Computed values

When monoclinic K2H2S3O11 [C2, no. 5] is calculated with r2SCAN+rVV10, the volume of the conventional unit cell (36 atoms) is 560.9 Å³.